Simulation summary

With DFT-HSE06, we obtain for the (100) surface of MgSb2O6 (P42/mnm) (ending in 3 O over MgSb2, from the bulk band edges) a surface electron affinity of 6.32 eV.

Calculations on MnTi$_2$S$_6$ (0001) (P-3m1, #164) (S-terminated, with Ti, S, S and Mn beneath, from the bulk band edges) with DFT-HSE06 yield a surface electron affinity of 5.64 eV.